First-principles data

## orthorhombic La6 Mg5 Y1 (Cmmm)
r2SCAN results
ε′(633 nm): -8.8
dielectric loss factor ε″ at 633 nm wavelength: 18

## orthorhombic Pd3 Ti2 (Cmcm)
r2SCAN results
ε′(633 nm): 9.1
dielectric loss factor ε″ at 633 nm wavelength: 17

## monoclinic Co1 Ir2 Y8 (C2/m)
r2SCAN results
ε′(633 nm): -0.28
dielectric loss factor ε″ at 633 nm wavelength: 16

## monoclinic C1 O5 Sc5 (C2/m)
r2SCAN results
ε′(633 nm): 2.8
dielectric loss factor ε″ at 633 nm wavelength: 1.1

## tetragonal Au3 Ga4 La2 Ni1 (P$\bar{4}$m2)
r2SCAN results
ε′(633 nm): -3.9
dielectric loss factor ε″ at 633 nm wavelength: 18

## monoclinic Ge2 Pd8 Sb1 (C2/m)
r2SCAN results
ε′(633 nm): -4.0
dielectric loss factor ε″ at 633 nm wavelength: 17

## monoclinic Ir1 Se4 V1 (Cm)
r2SCAN+rVV10 results
ε′(633 nm): 15
dielectric loss factor ε″ at 633 nm wavelength: 11

## tetragonal Cu5 Mg4 Zn1 (P4/mmm)
r2SCAN results
ε′(633 nm): -17
dielectric loss factor ε″ at 633 nm wavelength: 20

## tetragonal Cu4 La5 Mg1 (P4/mmm)
r2SCAN results
ε′(633 nm): -4.2
dielectric loss factor ε″ at 633 nm wavelength: 16

## cubic Ag2 Ge1 Li1 (Fm$\bar{3}$m)
r2SCAN results
ε′(633 nm): -2.7
dielectric loss factor ε″ at 633 nm wavelength: 3.0

## hexagonal Al7 Ru5 Zr6 (P6$_3$/mcm)
r2SCAN results
ε′(633 nm): -0.47
dielectric loss factor ε″ at 633 nm wavelength: 24

## orthorhombic Mn1 Sb1 Sn1 (Fmmm)
r2SCAN results
ε′(633 nm): -12
dielectric loss factor ε″ at 633 nm wavelength: 32

## orthorhombic Ag1 Sr2 Te3 (Cmcm)
r2SCAN+rVV10 results
ε′(633 nm): 3.2
dielectric loss factor ε″ at 633 nm wavelength: 0.87

## rhombohedral Ba1 Cu1 Pd1 Si1 (R3m)
r2SCAN results
ε′(633 nm): -3.7
dielectric loss factor ε″ at 633 nm wavelength: 14

## ScMg2Ag3 (P4/mmm)
r2SCAN results
ε′(633 nm): -8.4
dielectric loss factor ε″ at 633 nm wavelength: 12

## hexagonal C3 P1 Ti4 (P6$_3$/mmc)
r2SCAN results
ε′(633 nm): 5.4
dielectric loss factor ε″ at 633 nm wavelength: 17

## tetragonal La1 Ru1 Si1 (P4/nmm)
r2SCAN results
ε′(633 nm): 9.2
dielectric loss factor ε″ at 633 nm wavelength: 18

## hexagonal Ga5 Rh1 Sc3 (P$\bar{6}$2m)
r2SCAN results
ε′(633 nm): 11
dielectric loss factor ε″ at 633 nm wavelength: 23

## monoclinic Au8 Cu1 In2 (C2/m)
r2SCAN results
ε′(633 nm): -14
dielectric loss factor ε″ at 633 nm wavelength: 9.8

## orthorhombic Cu1 Ga1 Zn2 (Cmcm)
r2SCAN results
ε′(633 nm): -8.6
dielectric loss factor ε″ at 633 nm wavelength: 52

## SrMg2IrGa (P4/mmm)
r2SCAN results
ε′(633 nm): 9.2
dielectric loss factor ε″ at 633 nm wavelength: 9.6

## Mg4In3Ga2 (C2/m)
r2SCAN results
ε′(633 nm): -21
dielectric loss factor ε″ at 633 nm wavelength: 30

## Pt6AgZn (P4/mmm)
r2SCAN results
ε′(633 nm): -17
dielectric loss factor ε″ at 633 nm wavelength: 22

## Nb3GaC2 (P63/mmc)
r2SCAN results
ε′(633 nm): -1.1
dielectric loss factor ε″ at 633 nm wavelength: 35